* molybdomenite (lead(II) selenite): HSE06 hybrid DFT net magnetic moment 0.00 μB/formula unit
* CuRhO3 [Cmmm]: r2SCAN+U net magnetic moment 0.00 μB/formula unit
* ThCu2Ge2 [I4/mmm]: r2SCAN meta-GGA net magnetic moment 0.00 μB/formula unit
* Ti4Ru3Cu3 [P2_1/m]: r2SCAN meta-GGA (remark: the magnetic order is undecided) net magnetic moment 0.14 μB/formula unit